[r2SCAN] Sr2CuReO6 (C2/m): splitting of the top two valence bands = 0.00 eV
[r2SCAN] NaCaAlSi2O7 (P21): splitting of the top two valence bands = 0.00 eV
[r2SCAN] BaCa(SeO4)2 (R-3): splitting of the top two valence bands = 0.00 eV
[r2SCAN] SrCrO4 (Cmcm): splitting of the top two valence bands = 0.00 eV
[r²SCAN+rVV10] C6H14N4 (C2/c): splitting of the top two valence bands = 0.01 eV
[r²SCAN+rVV10] C6H11Cd2Cl5N2O3 (P-1): splitting of the top two valence bands = 0.02 eV
[r2SCAN] KAcPdO3 (C2/m): splitting of the top two valence bands = 0.23 eV
[r2SCAN] Ca5AlTi3NbSi5O25 (P-1): splitting of the top two valence bands = 0.01 eV
[r2SCAN] Ta9VO25 (I-4): splitting of the top two valence bands = 0.00 eV
[r²SCAN+rVV10] Cs2LiAlCl6 (P-3m1): splitting of the top two valence bands = 0.07 eV
[r2SCAN] Y(SeO3)F (P21/c): splitting of the top two valence bands = 0.00 eV
[r²SCAN+rVV10] C8HKN4O2 (P21/c): splitting of the top two valence bands = 0.00 eV
[r2SCAN] Sr2HfTiO6 (Fm-3m): splitting of the top two valence bands = 0.00 eV
[r²SCAN+rVV10] Tl2AgAlCl6 (P-3m1): splitting of the top two valence bands = 0.00 eV
[r2SCAN] TlBrO4 (Pnma): splitting of the top two valence bands = 0.04 eV